When Sr$_3$Mg$_2$Sb$_4$ (C2/m, monoclinic) is calculated with r²SCAN+rVV10, the DOS at E$_F$ with SOC is 0.11 per eV per atom.